[PBEsol] orthorhombic Bi1 Pt1 Te1 (space group Pmn2₁, orthorhombic), ε_[001] = +2.4%, uniaxial: softest optical mode frequency at q = 0 (negative if unstable) = 51.36 1/cm
[r²SCAN] tetragonal Al2 Cr1 Ni9 (space group P4/mmm, tetragonal): G-modulus = 103 GPa, Young's modulus (Y) = 263 GPa, Poisson ratio (ν) = 0.28, density = 8.03 g cm⁻³, bulk modulus (K) = 201 GPa, universal elastic anisotropy (AU) = 0.95
[r²SCAN+U and HSE06] monoclinic KCoPO₄·H₂O (space group Pc, monoclinic): optical dielectric constant = 2.61, ε_ionic = 4.28, index of refraction = 1.61, linear birefringence = 0.055, normal-incidence reflectance below the band gap = 0.055, electronic polarizability volume = 9.19 Å³ per formula unit
[r²SCAN] Zr2NiPd3Al2 (space group P3m1): ħω_p = 4.35 eV, rms band velocity at the Fermi level = 4.17 ×10⁵ m/s, λ × ρ0 = 11.7 ×10⁻¹⁶ Ω m², minimum plasma frequency = 3.45 eV, Drude plasma energy (maximum over directions) = 4.74 eV, electrical resistivity times electron mean free path (ρ·λ) for transport along the best axis = 10.2 ×10⁻¹⁶ Ω m²
[r²SCAN shifted to the HSE06 gap] tetragonal ordered Ba₀.₇₅Sr₂.₂₅AlO₄F (space group P422, tetragonal): direct absorption edge (α = 1 μm⁻¹) = 6.51 eV, calculated absorption onset relative to the band gap = 0.46 eV, direct absorption edge (α = 10 μm⁻¹) = 7.07 eV, coefficient of direct absorption for 589 nm light = 0.00 per μm, photovoltaic efficiency limit of a 0.5 μm film from direct optical transitions = 0.0 %
[r²SCAN] Hf2ZrNi2Pd2As4 (space group Pm): closest Ni–As contact distance = 2.36 angstrom, closest Pd–As contact distance = 2.47 angstrom, closest Zr–As contact distance = 2.60 angstrom, closest Hf–As contact distance = 2.70 angstrom
[r²SCAN] tetragonal Cu1 Ge1 Mn2 S4 (space group I4̄2m, tetragonal): average on-site IFC (Cu) = 55 N/m, average on-site IFC (Mn) = 106 N/m, average on-site IFC (Ge) = 140 N/m, average on-site IFC (S) = 109 N/m
[r²SCAN] hexagonal Al1 N1 Ti2 (space group P6₃/mmc, hexagonal): E_f = -1.3 eV per atom
[r²SCAN] Hf3Al2N (space group P4132): ħω_p = 2.24 eV, rms band velocity at the Fermi level = 2.29 ×10⁵ m/s, λ × ρ0 = 26.7 ×10⁻¹⁶ Ω m², charge-current spin polarization Pj = 25 %
[r²SCAN] orthorhombic Co1 Si1 Zr1 (space group Pnma, orthorhombic), (0 1 0) face, 3.8 Å slab: DOS within ~0.2 eV of EF = 1.013 states/eV per atom
[r²SCAN] orthorhombic Rh1 Zr3 (space group Cmcm, orthorhombic): lightness in the CIE L*a*b* color space = 81, a* = 0.00, CIELAB b* = 3, colour coordinate C* (CIELAB) = 3
[PBEsol] tetragonal Ag2 Cu3 (space group P4/mmm, tetragonal), (1 0 1) face, 8.3 Å slab: γ_surf = 1.6 J/m^2
[r²SCAN+rVV10] Cd₀.₇₅Pb₀.₂₅Se (space group P6₃mc, hexagonal), random solid solution (remark: The cell didn't keep the structure that is given, since its atoms moved up to 1.0 Å from their sites, so its values are those of a distorted form): mixing enthalpy ΔH_mix = 44.1 meV per atom, interaction parameter Ω = 0.470 eV per shared site, density = 6.01 g cm⁻³, (V − V_Vegard)/V_Vegard = -1.7 %
[PBEsol+SOC] PuCl3, sheet: largest single-site spin moment (m_max) = 4.649 μ_B, max. abs. orbital moment on a single atom = 3.309 μ_B
[r²SCAN] cubic Ca3 Cu4 Zn4 (space group I4̄3m, cubic): imaginary part of the interband dielectric function at 3 eV = 6.6, imaginary part of the interband dielectric function at 5 eV = 4.2
[r²SCAN with independent particles and HSE06's gap, at long wavelengths] orthorhombic Bi1 Fe2 Gd1 O6 (space group Pmc2₁, orthorhombic), gap: HSE06, wavelength: 589, thickness: 500: independent-particle refractive index in the long-wavelength limit = 2.41, independent-particle birefringence Δn in the long-wavelength limit = 0.024
[r²SCAN] SrTm2O4 (space group Pnma), at 300 K: median group speed of heat-carrying modes in the direction of best heat conduction = 2.0 km/s, median phonon scattering time for heat-carrying modes in the direction of best heat conduction = 7.0 ps
[r²SCAN] monoclinic Ca3 Cu1 Pd1 (space group P2₁/m, monoclinic): volume = 26 Å³ per atom
[r²SCAN+U] orthorhombic Gd2 Mn1 O7 Sb1 (space group Imma, orthorhombic): magnitude of CQ(Sb) = 197 MHz, position of the highest-frequency peak in the antimony NQR spectrum = 57.8 MHz
[r²SCAN+rVV10] monoclinic Cs2 Np1 Se4 Tm1 (space group P2/m, monoclinic): net magnetisation without the 4f contribution = 4 μB per formula unit, magnetization excluding 4f moments = 0.18 T
[HSE06] monoclinic Bi1 Lu1 O6 Sr2 (space group C2/m, monoclinic), biaxial ε∥ = +0.8%, (010) plane: volume = 15 Å³ per atom
[HSE06] Ba2Cu2STeSe (space group Cm): cell length a = 12.66 angstrom, cell length b = 4.296 angstrom, unit cell dimension c = 7.936 angstrom, density = 5.765 g cm⁻³, ⟨dNN⟩ = 2.634 angstrom, interaxial angle β in the conventional cell = 121.3 degrees
[r²SCAN] amorphous Al₂O₃ with a Hf₃Sn overlayer (remark: a learned potential made the glass): separated-electrode WF = 3.765 eV, unrelaxed W_sep = 2.042 J/m^2
[r²SCAN] tetragonal O4 Os1 Ra2 (space group I4/mmm, tetragonal): Weiss temperature = 77 K